DFT results

PBEsol run on NaYS2 (space group R-3m) finished: unit cell volume (hexagonal axes, Z = 3) = 265.0 Å³
rev-vdW-DF2 run on α-SnSe (space group Pnma) finished: unit cell volume (Z = 4) = 218.8 Å³
PBE run on tantalum diphosphide (space group C2/m) finished: volume of the conventional unit cell (Z = 4) = 193.0 Å³, volume per atom = 16.08 Å³
PBEsol run on CdZn3O4 (space group P-43m) finished: unit cell volume = 101.9 Å³, number of formula units Z = 1
HISS+SOC run on CaCd3F8 (space group Pm-3m) finished: volume of the conventional unit cell = 157.7 Å³, number of formula units Z = 1
GFN1-xTB (tight binding) run on Al2PAs (space group P3m1) finished: volume of the conventional unit cell = 171.9 Å³, number of formula units Z = 2
optB88-vdW run on LuNiSi3 (space group Cmmm) finished: unit cell volume (20 atoms) = 319.4 Å³
PET-MAD-S 1.6 (machine-learned potential) run on SrZn2GaGe (space group Imm2) finished: unit cell volume (10 atoms) = 200.5 Å³
HSE12s run on TaVB4 (space group Pmma) finished: unit cell volume (Z = 2) = 100.3 Å³
PET-OMat-S (machine-learned potential) run on YCu2Ge2 (space group I4/mmm) finished: volume of the conventional unit cell (Z = 2) = 169.8 Å³, volume per atom = 16.98 Å³
PET-OMAD-S (machine-learned potential) run on Ba2Nb2O7 (space group C2/m) finished: volume of the unit cell (22 atoms) = 442.4 Å³
r²SCAN run on Sr6SbP5 (space group P31m) finished: unit cell volume = 361.8 Å³, number of atoms in the cell = 12
CHGNet 0.3.0 (machine-learned potential) run on high-temperature hexagonal cesium copper trichloride finished: volume of the conventional unit cell (10 atoms) = 278.7 Å³
r²SCAN+D3(BJ)-ATM run on CaB2S4 (space group Cccm) finished: volume of the conventional unit cell = 495.4 Å³, number of formula units Z = 4
PBE run on MnCo4Ni11Al4 (space group P4/mmm) finished: volume of the unit cell (20 atoms) = 225.6 Å³
r²SCAN run on apatite-type calcium arsenate fluoride finished: unit cell volume = 567.4 Å³, number of atoms in the cell = 42
r²SCAN run on V2CrRh5 (space group Amm2) (remark: not the ground state) finished: unit cell volume (Z = 2) = 215.0 Å³
r²SCAN+rVV10 run on LaSnTaO6 (space group Pna2_1) finished: unit cell volume (36 atoms) = 473.4 Å³
rigid-ion Morse (force field) run on SnGeSi2O8 (space group Pm) finished: cell volume V = 113.5 Å³, number of atoms in the cell = 12
r²SCAN+U+rVV10 run on TiIBr2 (space group C2/m) finished: unit-cell volume (16 atoms) = 505.6 Å³
r²SCAN run on spinel cadmium thioaluminate (space group Fd-3m) finished: volume of the conventional unit cell (Z = 8) = 1093 Å³, volume per atom = 19.51 Å³
r²SCAN run on Ta9O21(AsO4) (space group I-4) finished: volume of the unit cell (Z = 2) = 943.6 Å³
LDA run on CaHf2O5 (space group Cmcm) finished: unit cell volume (Z = 4) = 445.2 Å³
TM run on copper carbodiimide (space group R-3m) finished: volume of the unit cell (hexagonal axes, 12 atoms) = 120.0 Å³
MACE-MPA-0 (machine-learned potential) run on MnCoFe6 (space group Pmm2) finished: unit cell volume (8 atoms) = 87.68 Å³
PBEsol run on lithium selenate (space group Cmcm) finished: volume of the unit cell = 304.0 Å³, number of atoms in the cell = 28, volume per atom = 10.86 Å³
HSE06 run on Zr5ScC3 (space group Cm) finished: cell volume V (18 atoms) = 309.7 Å³
PBEsol run on Al6TeO12 (space group R-3) finished: volume of the unit cell (hexagonal axes) = 521.2 Å³, number of atoms in the cell = 57
EAM (force field) run on AuAg (space group Pmmn) finished: unit cell volume (Z = 2) = 67.30 Å³, volume per atom = 16.82 Å³
r²SCAN run on RhHfO2(BO3) (space group Pna2_1) finished: conventional cell volume = 311.7 Å³, number of formula units Z = 4
r²SCAN run on MgCu2-type lanthanum dialuminide finished: unit cell volume = 538.1 Å³, number of formula units Z = 8
LDA run on Pb4Zr2TiSnO12 (space group I4mm) finished: unit cell volume (Z = 2) = 534.4 Å³